{"compound": "tetragonal Al2TiSc", "space_group": "P4/mmm", "method": "r²SCAN", "P(E_F) [%]": 28}
{"compound": "orthorhombic GaZn2La2", "space_group": "Cmmm", "method": "r²SCAN", "P(E_F) [%]": -2}